Computed values

At the r2SCAN + SOC level, conduction electrons in ytterbium hexaboride (No. 221) (remark: The undoped crystal's own electrons and holes change the coefficient by 10 μV/K or more up to 10²¹ per cm³ at 300 K, up to 10²¹ at 600 K and up to 10²¹ at 900 K, and the second set's often at heavier doping and lower temperature too. Those values hang on the gap, and on giving electrons and holes the same relaxation time. r2SCAN usually makes a gap too narrow) shows a 900 K Seebeck coefficient when doped to 1e+18 carriers per cubic centimeter of -91 μV K⁻¹, a 900 K Seebeck coefficient when doped to 1e+19 carriers per cubic centimeter of -91 μV K⁻¹, a 900 K Seebeck coefficient when doped to 1e+20 carriers per cubic centimeter of -90 μV K⁻¹ and a 900 K Seebeck coefficient when doped to 1e+21 carriers per cubic centimeter of -82 μV K⁻¹.
At the HSE06 + SOC level, conduction electrons in MgOs3B4 (No. 63) shows a 900 K Seebeck coefficient when doped to 1e+18 carriers per cubic centimeter of -3 μV K⁻¹, a 900 K Seebeck coefficient when doped to 1e+19 carriers per cubic centimeter of -3 μV K⁻¹, a 900 K Seebeck coefficient when doped to 1e+20 carriers per cubic centimeter of -3 μV K⁻¹ and a 900 K Seebeck coefficient when doped to 1e+21 carriers per cubic centimeter of 3 μV K⁻¹.
According to HSE06 + SOC, electrons in Cu2GaAlTe4 (I-42m) has a 900 K Seebeck coefficient when doped to 1e+18 carriers per cubic centimeter of -507 μV K⁻¹, a 900 K Seebeck coefficient when doped to 1e+19 carriers per cubic centimeter of -332 μV K⁻¹ and a 900 K Seebeck coefficient when doped to 1e+20 carriers per cubic centimeter of -159 μV K⁻¹.
At the r2SCAN + SOC level, p-type conduction in K2NiF4-type barium orthostannate shows a 900 K Seebeck coefficient when doped to 1e+18 carriers per cubic centimeter of 857 μV K⁻¹, a 900 K Seebeck coefficient when doped to 1e+19 carriers per cubic centimeter of 659 μV K⁻¹, a 900 K Seebeck coefficient when doped to 1e+20 carriers per cubic centimeter of 461 μV K⁻¹ and a 900 K Seebeck coefficient when doped to 1e+21 carriers per cubic centimeter of 265 μV K⁻¹.
According to HSE06 + SOC, p-type conduction in Be4TeO7 (No. 216) has a 900 K Seebeck coefficient when doped to 1e+18 carriers per cubic centimeter of 850 μV K⁻¹, a 900 K Seebeck coefficient when doped to 1e+19 carriers per cubic centimeter of 652 μV K⁻¹, a 900 K Seebeck coefficient when doped to 1e+20 carriers per cubic centimeter of 453 μV K⁻¹ and a 900 K Seebeck coefficient when doped to 1e+21 carriers per cubic centimeter of 256 μV K⁻¹.
At the HSE06 + SOC level, conduction electrons in sperrylite (platinum diarsenide) shows a 900 K Seebeck coefficient when doped to 1e+18 carriers per cubic centimeter of -146 μV K⁻¹, a 900 K Seebeck coefficient when doped to 1e+19 carriers per cubic centimeter of -331 μV K⁻¹, a 900 K Seebeck coefficient when doped to 1e+20 carriers per cubic centimeter of -188 μV K⁻¹ and a 900 K Seebeck coefficient when doped to 1e+21 carriers per cubic centimeter of -107 μV K⁻¹.
At the HSE06 + SOC level, conduction electrons in MgCdTe2 (No. 31) shows a 900 K Seebeck coefficient when doped to 1e+18 carriers per cubic centimeter of -406 μV K⁻¹, a 900 K Seebeck coefficient when doped to 1e+19 carriers per cubic centimeter of -217 μV K⁻¹ and a 900 K Seebeck coefficient when doped to 1e+20 carriers per cubic centimeter of -88 μV K⁻¹.
At the HSE06 + SOC level, electrons in ZnBeSe2 (Pna21) shows a 900 K Seebeck coefficient when doped to 1e+18 carriers per cubic centimeter of -618 μV K⁻¹, a 900 K Seebeck coefficient when doped to 1e+19 carriers per cubic centimeter of -427 μV K⁻¹, a 900 K Seebeck coefficient when doped to 1e+20 carriers per cubic centimeter of -266 μV K⁻¹ and a 900 K Seebeck coefficient when doped to 1e+21 carriers per cubic centimeter of -130 μV K⁻¹.
At the HSE06 + SOC level, p-type conduction in LaY3O6 (No. 206) shows a 900 K Seebeck coefficient when doped to 1e+18 carriers per cubic centimeter of 824 μV K⁻¹, a 900 K Seebeck coefficient when doped to 1e+19 carriers per cubic centimeter of 626 μV K⁻¹, a 900 K Seebeck coefficient when doped to 1e+20 carriers per cubic centimeter of 428 μV K⁻¹ and a 900 K Seebeck coefficient when doped to 1e+21 carriers per cubic centimeter of 232 μV K⁻¹.
According to HSE06 + SOC, holes in Ga7S10 (R32) (remark: The holes are so heavy that they may hop rather than move in bands, which the calculation assumes) has a 900 K Seebeck coefficient when doped to 1e+18 carriers per cubic centimeter of 805 μV K⁻¹, a 900 K Seebeck coefficient when doped to 1e+19 carriers per cubic centimeter of 606 μV K⁻¹, a 900 K Seebeck coefficient when doped to 1e+20 carriers per cubic centimeter of 408 μV K⁻¹ and a 900 K Seebeck coefficient when doped to 1e+21 carriers per cubic centimeter of 209 μV K⁻¹.
At the r2SCAN + SOC level, p-type conduction in terbium oxytelluride (No. 139) shows a 900 K Seebeck coefficient when doped to 1e+18 carriers per cubic centimeter of 743 μV K⁻¹, a 900 K Seebeck coefficient when doped to 1e+19 carriers per cubic centimeter of 546 μV K⁻¹, a 900 K Seebeck coefficient when doped to 1e+20 carriers per cubic centimeter of 348 μV K⁻¹ and a 900 K Seebeck coefficient when doped to 1e+21 carriers per cubic centimeter of 156 μV K⁻¹.
According to HSE06 + SOC, conduction electrons in gallium fluoride (No. 63) has a 900 K Seebeck coefficient when doped to 1e+18 carriers per cubic centimeter of -548 μV K⁻¹, a 900 K Seebeck coefficient when doped to 1e+19 carriers per cubic centimeter of -351 μV K⁻¹ and a 900 K Seebeck coefficient when doped to 1e+20 carriers per cubic centimeter of -167 μV K⁻¹.
At the HSE06 + SOC level, p-type conduction in zeolite Li-A(BW) (LiAlSiO4·H2O) (remark: The holes are so heavy that they may hop rather than move in bands, which the calculation assumes) shows a 900 K Seebeck coefficient when doped to 1e+18 carriers per cubic centimeter of 850 μV K⁻¹, a 900 K Seebeck coefficient when doped to 1e+19 carriers per cubic centimeter of 652 μV K⁻¹, a 900 K Seebeck coefficient when doped to 1e+20 carriers per cubic centimeter of 454 μV K⁻¹ and a 900 K Seebeck coefficient when doped to 1e+21 carriers per cubic centimeter of 256 μV K⁻¹.
According to HSE06 + SOC, conduction electrons in NaHg2O2I (No. 180) has a 900 K Seebeck coefficient when doped to 1e+18 carriers per cubic centimeter of -538 μV K⁻¹, a 900 K Seebeck coefficient when doped to 1e+19 carriers per cubic centimeter of -342 μV K⁻¹ and a 900 K Seebeck coefficient when doped to 1e+20 carriers per cubic centimeter of -159 μV K⁻¹.
At the r2SCAN + SOC level, p-type conduction in calcium hafnate (No. 167) shows a 900 K Seebeck coefficient when doped to 1e+18 carriers per cubic centimeter of 827 μV K⁻¹, a 900 K Seebeck coefficient when doped to 1e+19 carriers per cubic centimeter of 629 μV K⁻¹, a 900 K Seebeck coefficient when doped to 1e+20 carriers per cubic centimeter of 435 μV K⁻¹ and a 900 K Seebeck coefficient when doped to 1e+21 carriers per cubic centimeter of 262 μV K⁻¹.
At the r2SCAN + SOC level, p-type conduction in Sr2LuNbO6 (No. 14) shows a 900 K Seebeck coefficient when doped to 1e+18 carriers per cubic centimeter of 860 μV K⁻¹, a 900 K Seebeck coefficient when doped to 1e+19 carriers per cubic centimeter of 661 μV K⁻¹, a 900 K Seebeck coefficient when doped to 1e+20 carriers per cubic centimeter of 463 μV K⁻¹ and a 900 K Seebeck coefficient when doped to 1e+21 carriers per cubic centimeter of 266 μV K⁻¹.